lithiowodginite (Ta3LiO8), Li(Ta), 8f (0.24, 0.09, 0.75) / r2SCAN with HSE06 band edges / PL band width W(300 K) for electron capture by the +1 state: 0.83 eV
Sn6Fe6Sc (space group P6/mmm), (10-11) face, outermost layer 2 Sn, subsurface 3 Fe / DFT-r2SCAN / direction-averaged surface stress (tensile positive): 2.1 N/m
Cr4Ta2Si5 (space group Ibam) / DFT-r2SCAN / Fermi-level density of states g(EF) in the presence of SOC: 0.53 per eV per atom / cohesive energy with SOC: 5.13 eV/atom
AuCa2Na3O6 (space group C2/m) / DFT-r2SCAN / energy above the convex hull: 0.0 meV/atom / cohesive energy: 4.13 eV/atom / mass per unit volume: 4.77 g cm⁻³ / ΔHf (incl. SOC): -1.831 eV/atom
TlRbCsF3 (space group P2_1/m) / r2SCAN shifted to the HSE06 gap / refractive index approximately perpendicular to (001) at a wavelength of 589 nm: 1.67 / refractive index at 589 nm for light polarized at 9° to a: 1.71 / refractive index nb at 589 nm: 1.73
SnGaBa2As (space group P2_1/m) / GAM / formation energy: -0.5 eV/atom
SnHgCu2STe3 (space group Cm), [010] axis strained uniaxially by +2% / DFT-PBEsol / near-Fermi-level density of states (DOS, window half-width ≈ 0.2 eV): 0.077 states/eV per atom / ΔE vs. the undeformed cell: 1.836 meV/atom / uniaxial stress (tension positive): 1.136 GPa
Ti4Ba2O9F2 (space group C2/m) / DFT-r2SCAN / effective longitudinal optical phonon frequency: 79 meV
GdNaTe4 (space group P4/nbm) / r2SCAN+rVV10 / separation of the two highest valence bands in the VBM spin channel: 0.58 eV
KAs4O6Cl (space group P6/mmm), electrons / r2SCAN+SOC / thermopower at 900 K for a doping level of 1e+18 cm⁻³: -757 uV/K / thermopower at 900 K for a doping level of 1e+19 cm⁻³: -559 uV/K / thermopower at 900 K for a doping level of 1e+20 cm⁻³: -362 uV/K / thermopower at 900 K for a doping level of 1e+21 cm⁻³: -175 uV/K
VSbO5 (space group C2/c) / DFT-r2SCAN / vanadium electric field gradient (Vzz): 3.93 ×10²¹ V/m² / V quadrupolar asymmetry parameter ηQ: 0.06 / magnitude of the V quadrupole coupling constant: 4.94 MHz / highest NQR transition frequency for V: 1.06 MHz / antimony electric field gradient (Vzz): -13.1 ×10²¹ V/m² / Sb quadrupolar asymmetry parameter ηQ: 0.25
C13H10BrNO (space group P-1) / r2SCAN+rVV10 / oxygen electric field gradient (Vzz): -15.3 ×10²¹ V/m² / O quadrupolar asymmetry parameter ηQ: 0.27 / magnitude of the O quadrupole coupling constant: 9.45 MHz / highest NQR transition frequency for O: 2.80 MHz / nitrogen electric field gradient (Vzz): -7.27 ×10²¹ V/m² / N quadrupolar asymmetry parameter ηQ: 0.25
F-43m ZnTe(110) on a Fd-3m Y2Ti2O7(110) substrate / r2SCAN+rVV10 with HSE06 band edges / ΔEv (film relative to the substrate): 3.12 eV / ΔEc (film relative to the substrate): 0.656 eV
Pm-3m YB6(110) on I4/mmm CaO2(001) / r2SCAN+rVV10 / d_min (film–substrate): 1.29 Å / interface dipole potential step ΔV: 1.12 eV
Pm-3m BaSnO3(110) on Pnma Sb2Se3(100) / r2SCAN+rVV10 with HSE06 band edges / ΔEv (film relative to the substrate): -2.23 eV / ΔEc (film relative to the substrate): -0.99 eV
TbTlTe2 (space group R-3m) / DFT-HSE06 / intrinsic Seebeck coefficient along the a axis at 600 K: 26 uV/K / intrinsic Seebeck coefficient along the a axis at 900 K: -18 uV/K / intrinsic Scc(600 K): 773 uV/K / intrinsic Scc(900 K): 543 uV/K
Lu2CaO4 (space group Cmcm) / DFT-HSE06 / calculated VBM–CBM gap: 4.8 eV
CdBiSb (space group C2) / DFT-HSE06 / calculated band gap including spin-orbit coupling: 0.00 eV
Bi3Te4 (space group C2/m) / r2SCAN+rVV10 / unscreened free-carrier plasma energy ħω_p: 2.75 eV / lowest principal unscreened plasma frequency: 1.32 eV / lowest plasmon energy: 15.99 eV / solar absorptance of an opaque sample: 47 % / VLT (10 nm film): 12 % / width of the hyperbolic region: 0.11 eV
monoclinic NbTe2 / r2SCAN+rVV10 / R(450 nm): 41 % / R(550 nm): 41 % / R(633 nm): 42 % / R(650 nm): 43 %
Mg6SeS5 (space group C2/m), F(Se), in the growth regime where the defect forms most readily / r2SCAN with HSE06 band edges / defect formation energy at the valence band maximum (q = +1): -1.46 eV / defect formation energy at the valence band maximum (q = 0): 2.03 eV / defect formation energy at the valence band maximum (q = -1): 5.64 eV
SrNi5 (space group Pnma) / DFT-r2SCAN / bulk elastic modulus: 109 GPa
Nb3WS7Te (space group Pm), +2.4% (001) biaxial strain / DFT (LDA) / near-Fermi-level density of states (DOS, window half-width ≈ 0.4 eV): 0.614 states/eV per atom
Ca3SeS2 (space group Immm) / DFT-HSE06 / calculated VBM–CBM gap: 3.2 eV